Calculated properties

crystal, symmetry, functional, avg. Bader charge (Mg) [e], avg. Bader charge (S) [e], avg. Bader charge (O) [e]
monoclinic Mg₂O(SO₄), C2/m, r²SCAN, 1.77, 4.12, -1.53